| Crystal | Space group | Case | Method | Remark | Result |
|---|---|---|---|---|---|
| ZrO2 covered by Mg | - | - | r2SCAN | a learned potential made the glass; this method failed a lab check: effective work function on HfO₂ | EWF 3.50 eV |
| Ba3AgSi2O8 | C2/m | - | r2SCAN | - | theoretical lowest direct bandgap 0.58 eV |
| PbCa3Se4 | Pmmm, No. 47 | - | r2SCAN+rVV10 | - | theoretical electronic band gap 2.2 eV |
| ordered SrAg2GaSn0.5Si0.5 | C2, No. 5 | - | r2SCAN | - | formation energy from the elements -0.3 eV/atom |
| C10H16CoO10 | P-1, No. 2 | - | r2SCAN+U+rVV10 | - | saturation magnetization 0.11 T |
| ReMnBa2O6 | Fm-3m, No. 225 | - | HSE06 | - | theoretical electronic band gap 0.9 eV |
| ScCr2Co | F-43m | - | r2SCAN | - | largest atomic magnetic moment 3.20 Bohr magnetons; saturation magnetization 0.04 T; abs(P(EF)) 74 % |
| AlPtSc | Pnma, No. 62 | - | r2SCANh | - | mean E_vac for a set of vacancies 2.05 eV |
| MoPt12In3 | P4/mmm | - | r2SCAN | - | average Bader volume per Mo atom 12.2 Å^3; average Bader volume per Pt atom 17.0 Å^3; average Bader volume per In atom 12.9 Å^3 |
| SrPbTi2S6 | P21/m | - | r2SCAN | - | net magnetic moment μ 0.0 Bohr magnetons per atom |
| AlHg2AgS4 | I-42m, No. 121 | Al vacancy (VAl) | r2SCAN with HSE06 band edges | further charges may be stable | ZPL position for hole capture by a center of charge +2 0.82 eV; lattice relaxation energy for hole capture by the +2 charge state 0.68 eV |
| Ni2.25Pd0.75B | Pnma, No. 62 | random solid solution | r2SCAN | - | formation energy from the elements -0.2 eV/atom |